Calculated properties

At the DFT (r2SCAN) level, Pd2CuSn (Fm-3m) shows a conventional cell volume (16 atoms) of 247.1 Å³.

According to DFT (r2SCAN), SiGe (R-3m) has a conventional cell volume (hexagonal axes, 12 atoms) of 256.7 Å³.

According to DFT-PBEsol, NbZr2O6 (P-3m1) has a conventional cell volume of 95.27 Å³ and a number of atoms in the cell of 9.

According to PET-OMat-S (machine-learned potential), TiRhPtCu (P-1) has a conventional cell volume (Z = 1) of 56.48 Å³ and a volume per atom of 14.12 Å³.

At the DFT (r2SCAN) level, In3Ir4Sb3Te6 (R3) shows a conventional cell volume (hexagonal axes, Z = 3) of 1256 Å³.

According to DFT-PBEsol, InTe (I4/mcm) has a conventional cell volume of 484.6 Å³ and a number of formula units Z of 8.

According to DFT (r2SCAN), CdBi (R-3m) has a conventional cell volume (hexagonal axes) of 436.8 Å³, a number of formula units Z of 6 and a volume per atom of 36.40 Å³.

At the DFT-PBE level, Ba2Ca(BO3)2 (C2/m) shows a conventional cell volume (Z = 2) of 313.1 Å³.

According to r²SCAN+rVV10, PtPaSe (P4/nmm) has a conventional cell volume (Z = 2) of 128.6 Å³.

At the WC level, Li2ZrP2 (P-3m1) shows a conventional cell volume (Z = 1) of 84.19 Å³ and a volume per atom of 16.84 Å³.

According to PET-OMAD-S+D3(BJ) (machine-learned potential), C10H12N2O8S2 (P-1) has a conventional cell volume of 344.2 Å³ and a number of formula units Z of 1.

According to MACE-MPA-0 (machine-learned potential), Ca2AuInO4 (P4/mmm) has a conventional cell volume (8 atoms) of 115.9 Å³.